Compound  Space group  Case  Functional  Remark  per-atom volume change ΔV/V_0 [%]
hafnium silicate  F-43m, cubic  silver replacing silicon, 1 in every 4 substituted  GGA-PBE  doubtful  -2.895